Computed values

Task: estimate the HSE result for a Pb_{Ga} center (site 2 of 3) in Ga8Mg2Ni (space group Cmmm, #65) (1 in 24) (remark: doubtful: it includes the strain energy of another functional's geometry).
Answer: substitutional energy 0.65 eV

Task: estimate the GGA-PBEsol result for an Au_{Ge} center in orthorhombic Cu2GeSe3 (1 in 5) (remark: doubtful: it relaxed to a cell whose proportions differ from the given one's by over 8%).
Answer: substitutional energy 0.84 eV

Q: What does rev-vdW-DF2 give for a Mg_{Sn} center (site 1 of 2) in S2Sn (space group R-3m, #166) (1 in 12) (remark: doubtful: it includes the strain energy of another functional's geometry)?
A: The substitutional energy is 0.61 eV.

Q: What does GGA-PBEsol give for a Pb_{As} center (site 3 of 3) in As4Ca2NbNi3 (space group C222, #21) (1 in 12)?
A: The substitutional energy is 2.01 eV.

Q: What does rVV10 give for P substituting for S in In3Se2S (space group C2/m) (1 in 6) (remark: doubtful: the cells may differ in a second way, such as a distortion that only some of them made, so their differences needn't come from the stated change)?
A: The substitutional energy is 1.96 eV.

Q: What does OFR2 give for a Sb_{Se} center (site 9 of 9) in MoSSe9Ta4 (space group Cm, #8) (1 in 27) (remark: doubtful: it includes the strain energy of another functional's geometry)?
A: The substitutional energy is 1.94 eV.

Task: estimate the HSE result for a Sn_{In} center (site 4 of 4) in In6NP5 (space group Pmm2, #25) (1 in 12) (remark: doubtful: it includes the strain energy of another functional's geometry).
Answer: substitutional energy 1.02 eV

Task: estimate the GGA-PBEsol result for Sn substituting for Zn (site 2 of 2) in Ti12AgZn3 (space group P4/mmm) (1 in 6).
Answer: substitutional energy -0.96 eV